Calculated properties

chromium(III) oxide chloride (CrOCl) (No. 59) / rev-vdW-DF2 / ΔE<sub>f</sub> -1.7 eV atom⁻¹; vs experiment: formation enthalpy = -566.47 kJ/mol (298 K)
Ra<sub>2</sub>BiO<sub>4</sub> (No. 139) / DFT (r2SCAN) / ΔE<sub>f</sub> -2.1 eV atom⁻¹
Cu<sub>2</sub>NiMoO<sub>6</sub> (No. 146) / optB88-vdW (remark: doubtful) / ΔE<sub>f</sub> -1.3 eV atom⁻¹
Cu<sub>2</sub>Cr<sub>3</sub>NbS<sub>8</sub> (No. 5) / DFT (r2SCAN) / ΔE<sub>f</sub> -0.9 eV atom⁻¹
Y<sub>5</sub>ScIr<sub>3</sub>Pd<sub>3</sub> (No. 44) / DFT (r2SCAN) / ΔE<sub>f</sub> -0.9 eV atom⁻¹
HgGeSe (No. 156) / rSCAN (remark: doubtful: it includes the strain energy of another functional's geometry) / ΔE<sub>f</sub> -0.1 eV atom⁻¹
Ba<sub>2</sub>AmB<sub>6</sub>O<sub>12</sub> (No. 148) / DFT (r2SCAN) / ΔE<sub>f</sub> -2.8 eV atom⁻¹
Al3O3(PO4) (R3m) / hybrid DFT (HSE06) / ΔE<sub>f</sub> -2.9 eV atom⁻¹